Simulation summary

We ran r2SCAN+rVV10 on orthorhombic C₂H₅Cl₃O in Pca2₁ and found that its ΔEf is -0.4 eV/atom.
When tetragonal NdPt₃B in P4mm is calculated with DFT-r2SCAN, the ΔEf is -1.0 eV/atom.
We ran DFT-r2SCAN on orthorhombic Lu₂Ni₂In in Cmmm and found that its ΔEf is -0.5 eV/atom.
We ran DFT-r2SCAN on monoclinic Li₄ScSbO₆ in C2 and found that its ΔEf is -2.4 eV/atom.
When hexagonal ZrCl₃ in P6₃/mcm is calculated with r2SCAN+rVV10, the ΔEf is -2.1 eV/atom. In experiments on ZrCl3 (trigonal, P-3m1), the formation enthalpy is -714.2 kJ/mol (298 K).
We ran DFT-r2SCAN on SrPt2GaAl in I-4m2 and found that its ΔEf is -1.0 eV/atom.
We ran DFT-r2SCAN on tetragonal ZrHf₂Ta₂Co in I4̄m2 (remark: doubtful) and found that its ΔEf is 0.0 eV/atom.
We ran DFT-r2SCAN on cubic perovskite SrCoO₃ in Pm3̄m and found that its ΔEf is -1.9 eV/atom.
When tetragonal LaAgOSe in P4/nmm is calculated with DFT-r2SCAN, the ΔEf is -2.3 eV/atom.
We ran BLYP on tetragonal La₅TlS₄ in I4/m (remark: doubtful: it includes the strain energy of another functional's geometry) and found that its ΔEf is -1.8 eV/atom.
When hexagonal Gd₂CI in P6₃/mmc is calculated with DFT-r2SCAN, the ΔEf is -0.9 eV/atom.
We ran r2SCAN+rVV10 on monoclinic RhPdBi₆ in C2/m and found that its ΔEf is -0.1 eV/atom.